compound	space group	case	theory	remark	r2SCAN dissociative adsorption energy of H2O (adjacent fragments) [eV]
tetragonal Mn8Ir9Au5Al4	No. 123	(001) slab	DFT (r2SCAN)	on the second side of (001), next to Au	0.93